Simulation summary

Nb$_{2}$MnNa$_{2}$O$_{5}$ (space group No. 160) by r2SCAN+U => conventional cell volume (hexagonal axes) 336.3 Å³, number of formula units Z 3, volume per atom 11.21 Å³
CdZnLi$_{2}$Rb$_{2}$Se$_{4}$ (space group No. 21) by PET-OMAD-S (machine-learned potential) => conventional cell volume 496.3 Å³, number of formula units Z 2
ZrGeSi$_{2}$O$_{8}$ (space group No. 6) by SevenNet-0 (machine-learned potential) => conventional cell volume 115.9 Å³, number of atoms in the cell 12, volume per atom 9.656 Å³
Sc3Ir5Ga2 (space group R-3m) by DFT (PBE) => conventional cell volume (hexagonal axes) 468.9 Å³, number of formula units Z 3
Mo2Cr3Fe (space group R-3m) by MS-B86bl => conventional cell volume (hexagonal axes, 18 atoms) 224.9 Å³
GaInPAs (space group No. 160) by vdW-DF => conventional cell volume (hexagonal axes) 321.2 Å³, number of formula units Z 3
SnAg$_{2}$SSe$_{2}$ (space group No. 36) by DFT (PBEsol) => conventional cell volume (24 atoms) 616.1 Å³
Mo$_{2}$Ta$_{3}$C$_{4}$ (space group No. 164) by r2SCAN meta-GGA => conventional cell volume 104.6 Å³, number of formula units Z 1, volume per atom 11.62 Å³
Sn$_{2}$CaSrO$_{6}$ (space group No. 44) by HSE06 hybrid DFT => conventional cell volume 256.8 Å³, number of formula units Z 2, volume per atom 12.84 Å³
InKO$_{2}$ (space group No. 194) by WC => conventional cell volume 114.8 Å³, number of atoms in the cell 8
TiAs$_{2}$O$_{6}$Br$_{2}$ (space group No. 147) by SevenNet-0+D3(BJ) (machine-learned potential) => conventional cell volume 185.2 Å³, number of atoms in the cell 11
BaZn5 (space group P6/mmm) by HSE06 hybrid DFT => conventional cell volume (6 atoms) 130.8 Å³
Hf2CO (space group R-3m) by MACE-MPA-0 (machine-learned potential) => conventional cell volume (hexagonal axes) 146.3 Å³, number of atoms in the cell 12, volume per atom 12.19 Å³
Fe2PdPt3Ni2 (space group Cmmm) by SevenNet-0 (machine-learned potential) => conventional cell volume (Z = 2) 216.4 Å³
SnCaSe$_{2}$ (space group No. 123) by r2SCAN+rVV10 => conventional cell volume 105.8 Å³, number of formula units Z 1
LaZn3Si (space group Fmm2) by SevenNet-0 (machine-learned potential) => conventional cell volume 380.8 Å³, number of atoms in the cell 20
ZnBeO$_{2}$ (space group No. 31) by DFT-LDA => conventional cell volume (Z = 2) 69.97 Å³, volume per atom 8.746 Å³
LaPd3Pt2 (space group Imm2) by r2SCAN meta-GGA => conventional cell volume (12 atoms) 217.4 Å³, volume per atom 18.12 Å³
BNO$_{4}$ (space group No. 9) by r2SCAN+rVV10 => conventional cell volume 835.9 Å³, number of formula units Z 12
Bi$_{2}$LiSb (space group No. 123) by r2SCAN+rVV10 => conventional cell volume (4 atoms) 110.2 Å³
CoFe (space group Cmmm) by EAM (force field) => conventional cell volume 45.41 Å³, number of atoms in the cell 4, volume per atom 11.35 Å³
Cd$_{6}$Zn$_{3}$BeS$_{2}$Te$_{8}$ (space group No. 1) by DFT (PBEsol) => conventional cell volume (Z = 1) 574.5 Å³
Na2CdO2 (space group C2/c) by r2SCAN meta-GGA => conventional cell volume 298.6 Å³, number of atoms in the cell 20
Hg$_{5}$S$_{4}$Se (space group No. 44) by r2SCAN meta-GGA => conventional cell volume 536.6 Å³, number of atoms in the cell 20
SnFe$_{6}$Si (space group No. 166) by WC => conventional cell volume (hexagonal axes) 285.0 Å³, number of formula units Z 3, volume per atom 11.88 Å³
NiAs-type IrSn (space group P63/mmc) by r2SCAN meta-GGA => conventional cell volume (4 atoms) 77.64 Å³
SnMn$_{2}$S$_{4}$ (space group No. 121) by DFT (PBEsol) => conventional cell volume (14 atoms) 304.5 Å³, volume per atom 21.75 Å³
ZrHf$_{3}$N$_{4}$ (space group No. 221) by DFT (PBEsol) => conventional cell volume 91.99 Å³, number of formula units Z 1
Zr$_{2}$Dy (space group No. 63) by r2SCAN meta-GGA => conventional cell volume (12 atoms) 309.8 Å³
MgZnC (space group P-43m) by HSE06 hybrid DFT => conventional cell volume (12 atoms) 146.7 Å³
GaInAsSb (space group No. 123) by r2SCAN meta-GGA => conventional cell volume (4 atoms) 94.56 Å³
Cd$_{2}$MgSTe$_{2}$ (space group No. 8) by r2SCAN meta-GGA => conventional cell volume 371.8 Å³, number of atoms in the cell 12, volume per atom 30.99 Å³